Calculated properties

At the r²SCAN+rVV10 level, CdSn₂F₆·6H₂O in P1̄ shows a single-crystal elastic constant C11 of 25.8 GPa, a single-crystal elastic constant C12 of 11.5 GPa, a single-crystal elastic constant C13 of 14.4 GPa, a single-crystal elastic constant C22 of 22.1 GPa, a single-crystal elastic constant C23 of 12.5 GPa and a single-crystal elastic constant C33 of 26.9 GPa.
According to r2SCAN meta-GGA, La₂Y₃Au₂ in C2/m has a worst-axis ρ_0λ of 39.2 ×10⁻¹⁶ Ω m².
At the r²SCAN+U level, NiCo2Mn3(PO4)6 in P1 shows a Pugh's ductility index (B/G) of 1.93, a longitudinal speed of sound of 7.72 km s⁻¹, a speed of sound (transverse waves) of 4.28 km s⁻¹, an average sound velocity of 4.77 km s⁻¹, a Debye temperature T_D of 629 K and a κ_min of 1.8 W/m-K.
According to r²SCAN+rVV10, TlTmTe₂ in R3̄m (T = 300 K) has a lattice thermal conductivity along the a axis within a single 100 nm grain of 1.1 W/m-K, a grain-interior phonon thermal conductivity parallel to b at 100 nm grain size of 1.1 W/m-K and a lattice thermal conductivity κ_L of an individual 100 nm crystallite along the c axis of 0.79 W/m-K.
According to LDA+SOC, Na₂ThP₂ in P3̄m1 (uniaxially strained by +1.5% along [0001]) has an E_strained − E_unstrained of 0.775 meV atom⁻¹ and a uniaxial stress σ (positive in tension) of 0.782 GPa.
According to r2SCAN meta-GGA, HfTi₂NbN₄ in Pmm2 has a heat of formation of -1.68 eV/atom.
At the r2SCAN meta-GGA level, NaYb(CO₃)F₂ in Pnma shows an opposite-spin valence band edge below the VBM of 0.14 eV and a spin splitting between the conduction band edges of 5.20 eV.
At the r²SCAN+rVV10 level, amorphous Se-As (32 at.% As, balance Se) (remark: a learned potential made the glass; this method failed its lab check; its conductivities tend to be low) shows an Allen–Feldman thermal conductivity κ_AF at 300 K of 0.150 W/m-K and a thermal diffusivity (300 K) of 0.113 mm²/s.
According to r²SCAN+rVV10, an Al(100) (Fm3̄m)/In₂O₃(110) (Ia3̄) stack has a d_min (film–substrate) of 1.77 angstrom and an interfacial dipole energy of 0.398 eV.
At the DFT-LDA level, NaRhS₂ in R3̄m shows a bulk modulus B of 78 GPa.
According to r2SCAN meta-GGA, SrHfCu₁₀ in Pmmm has a free-carrier plasma energy without interband screening of 4.87 eV, a minimum unscreened plasma energy over polarizations of 3.82 eV, a lowest plasmon excitation energy of 8.27 eV, a −ε_1/ε_2 at 633 nm of 0.79, a fraction of incident sunlight absorbed by an opaque specimen of 30 % and a T_vis of a 10 nm film of 36 %.
According to r²SCAN+rVV10, Zr₄BBr₆ in Pbam has an average volume per atom of 26.2 A^3/atom.
According to r²SCAN+rVV10, FrLaZnSe₃ in Cmcm has a hull distance of 0.0 meV atom⁻¹, a calculated density of 5.57 g/cm3 and a formation energy E_f calculated with spin–orbit coupling (SOC) of -1.655 eV/atom.
At the r²SCAN+SOC level, the As_S defect (site 1 of 4) in ordered In₀.₇₅Ga₀.₂₅S in P2/m (1 out of 16) (remark: doubtful: it includes the strain energy of another functional's geometry) shows a substitution energy of 2.17 eV.
According to r2SCAN meta-GGA, Cu₃Co₃Se₈ in R3̄m has an imaginary part of the interband dielectric function at 0.5 eV of 34, an imaginary part of the interband dielectric function at 0.75 eV of 30, an imaginary part of the interband dielectric function at 1 eV of 15, an imaginary part of the interband dielectric function at 1.25 eV of 14, an imaginary part of the interband dielectric function at 1.5 eV of 19 and an imaginary part of the interband dielectric function at 2 eV of 16.
At the strained cells' stresses (r²SCAN) level, CaGeN₂ in I4̄2d shows a longitudinal elastic modulus (AMSET input) of 199 GPa.